First-principles data

Crystal & Space group & Functional & Result \\
\hline
PbMnZrO$_5$ & C2/m & r²SCAN+U+rVV10 & volume of the unit cell 1287 Å³; number of formula units Z 12 \\
Ag$_3$Pd & I4/mmm & PBEsol & volume of the unit cell (8 atoms) 128.3 Å³ \\
K$_3$SmGa$_3$B$_{12}$S$_{12}$I & P6$_3$22 & revPBE+D3 & volume of the unit cell 1296 Å³; number of atoms in the cell 64 \\
CaTi2VSb4 & Fmmm & r2SCAN & volume of the unit cell (Z = 8) 1408 Å³; volume per atom 22.00 Å³ \\